Calculations on BaPt₂Ga₂ (space group P2₁/c) with r2SCAN meta-GGA yield an energy above the ground-state hull of 0.0 meV atom⁻¹, a cohesive energy of the solid of 4.74 eV atom⁻¹, a Fermi-level density of states of 0.38 per eV per atom, an unrenormalized Sommerfeld coefficient γ_0 of 4.50 mJ/(mol K²), a volumetric mass density of 9.67 g cm⁻³ and a ΔE_f with SOC of -0.897 eV atom⁻¹.
Calculations on RbAlSe₂ (space group Fddd) with r2SCAN+rVV10 yield a vibrational entropy at 50 K of 33.6 J/(mol K), a vibrational entropy at 100 K of 72.8 J/(mol K), a vibrational entropy at 200 K of 126.4 J/(mol K), a vibrational entropy at 298 K of 162.0 J/(mol K), a vibrational entropy at 600 K of 229.2 J/(mol K) and a vibrational entropy at 1000 K of 279.2 J/(mol K).
Calculations on CaRh₃B₂ (space group P6/mmm) with r2SCAN meta-GGA yield an energy above the ground-state hull of 0.0 meV atom⁻¹, a cohesive energy of the solid of 5.82 eV atom⁻¹, a Fermi-level density of states of 0.18 per eV per atom, an unrenormalized Sommerfeld coefficient γ_0 of 2.52 mJ/(mol K²) and a volumetric mass density of 7.89 g cm⁻³.
Calculations on Rb₃NaMg₂Pb₂ (space group Pm) with r2SCAN meta-GGA yield an energy above the ground-state hull of 39 meV atom⁻¹, a cohesive energy of the solid of 1.74 eV atom⁻¹, a Fermi-level density of states of 0.011 per eV per atom, an unrenormalized Sommerfeld coefficient γ_0 of 0.16 mJ/(mol K²), a volumetric mass density of 3.68 g cm⁻³ and a ΔE_f with SOC of -0.214 eV atom⁻¹.
With PBEsol+DMFT, we obtain for Ca₂ReRh₃ (space group R3̄m) a γ_el of 8.256 mJ/(mol K²).
Calculations on La6GaSi2 (space group Immm) with r2SCAN meta-GGA yield an energy above the ground-state hull of 22 meV atom⁻¹, a cohesive energy of the solid of 4.52 eV atom⁻¹, a Fermi-level density of states of 0.80 per eV per atom, an unrenormalized Sommerfeld coefficient γ_0 of 16.83 mJ/(mol K²) and a volumetric mass density of 5.84 g cm⁻³.
With r2SCAN meta-GGA, we obtain for V2W2Cr (space group C2/m) an energy above the ground-state hull of 63 meV atom⁻¹, a cohesive energy of the solid of 5.76 eV atom⁻¹, a Fermi-level density of states of 0.56 per eV per atom, an unrenormalized Sommerfeld coefficient γ_0 of 6.55 mJ/(mol K²), a volumetric mass density of 12.45 g cm⁻³ and a ΔE_f with SOC of 0.007 eV atom⁻¹.
With r2SCAN meta-GGA, we obtain for Co₃Ni₃Cu (space group P6₃/m) an energy above the ground-state hull of 84 meV atom⁻¹, a cohesive energy of the solid of 4.51 eV atom⁻¹, a Fermi-level density of states of 0.91 per eV per atom, an unrenormalized Sommerfeld coefficient γ_0 of 14.91 mJ/(mol K²) and a volumetric mass density of 9.19 g cm⁻³.